Crystal, Symmetry, Method, Result
trigonal AsGaIn2Sb2, P3m1, r2SCAN, cell volume (6 atoms) 185.0 Å³
rhombohedral Ag3CuI4 (silver copper iodide), R-3m, PBE, cell volume (hexagonal axes) 666.5 Å³; number of atoms in the cell 24; volume per atom 27.77 Å³
orthorhombic Ta2S5 (tantalum sulfide), Pmm2, PBE, cell volume 320.3 Å³; number of atoms in the cell 14; volume per atom 22.88 Å³
TaVMoC2, R3m, PET-OMat-S (machine-learned potential), "cell volume (hexagonal axes, 15 atoms) 173.3 Å³"
hexagonal ordered Si0.5Ge0.5, P-6m2, PBE, cell volume (12 atoms) 263.3 Å³; volume per atom 21.94 Å³
triclinic Ac2CdOsO8 (actinium cadmium osmium oxide), P-1, r2SCAN, cell volume 172.8 Å³; number of atoms in the cell 12; volume per atom 14.40 Å³
triclinic Gd2NiO14S2Te2, P-1, r2SCAN+U, cell volume (21 atoms) 289.6 Å³
monoclinic CdZn3O4 (cadmium zinc oxide), Pm, PBEsol, cell volume 102.8 Å³; number of formula units Z 1; volume per atom 12.85 Å³
tetragonal ordered AlSb0.75As0.25, I-42m, r2SCAN+rVV10, cell volume (16 atoms) 439.0 Å³
tetragonal Nb-Pb compound Nb3Pb, P4/nmm, r2SCAN, cell volume 169.4 Å³; number of atoms in the cell 8
hexagonal RuSi3 (ruthenium silicide), P63/mmc, r2SCAN, cell volume 113.8 Å³; number of formula units Z 2
monoclinic ClP6Tl, Pc, LDA, cell volume (Z = 2) 338.6 Å³